Task: estimate the HSE06+D3 result for alpha-carbon tetrafluoride.
Answer: volume of the conventional unit cell (Z = 4) 268.4 Å³

Q: What does BLYP give for η-AuSn4 (Ccce, orthorhombic)?
A: The conventional cell volume is 578.2 Å³ and the number of formula units Z is 4.

Q: What does r2SCAN give for MnRuRhGa (R3m)?
A: The conventional cell volume (hexagonal axes, Z = 3) is 161.5 Å³ and the volume per atom is 13.46 Å³.

Q: What does PBE+D2 give for Sc2Ge2Te5 (P-3m1)?
A: The cell volume (Z = 1) is 250.5 Å³.

Task: estimate the r2SCAN+U result for nickel perchlorate (Pa-3, cubic).
Answer: conventional cell volume (44 atoms) 505.1 Å³

Task: estimate the r2SCAN+U result for BaCu3V2O8(OH)2 (P-1, triclinic).
Answer: volume of the unit cell 210.6 Å³ and number of atoms in the cell 18

Q: What does r2SCAN+D3(BJ) give for MgLa4Ag2Zn (R-3m, rhombohedral)?
A: The conventional cell volume (hexagonal axes) is 663.5 Å³ and the number of formula units Z is 3.

Task: estimate the r2SCAN+rVV10 result for CoB (Pnma).
Answer: cell volume V 60.12 Å³ and number of atoms in the cell 8

Q: What does r2SCAN give for Ga2Si2O7 (C2/c, monoclinic)?
A: The cell volume V (44 atoms) is 485.3 Å³.

Task: estimate the r2SCAN result for CeMgRe2B8 (Amm2, orthorhombic).
Answer: unit cell volume 245.3 Å³ and number of formula units Z 2

Q: What does MACE-MPA-0 (machine-learned potential) give for Ga3Al2NAs4 (R3m, rhombohedral)?
A: The volume of the conventional unit cell (hexagonal axes) is 638.9 Å³ and the number of atoms in the cell is 30.

Q: What does PBE give for ScLuAl2O6 (P-3m1, trigonal)?
A: The volume of the conventional unit cell (10 atoms) is 110.2 Å³.

Q: What does r2SCAN give for CaCu2F7 (C2/c, monoclinic)?
A: The unit cell volume is 550.0 Å³ and the number of formula units Z is 4.

Q: What does r2SCAN give for gallium niobate (C2/m, monoclinic)?
A: The conventional cell volume (Z = 4) is 299.7 Å³.

Task: estimate the PET-MAD-S 1.6 (machine-learned potential) result for Au2InScSe3S (P1, triclinic).
Answer: volume of the unit cell 196.6 Å³ and number of atoms in the cell 8

Task: estimate the r2SCAN+U+rVV10 result for BiMnF6 (P21/c, monoclinic).
Answer: unit cell volume (64 atoms) 842.9 Å³ and volume per atom 13.17 Å³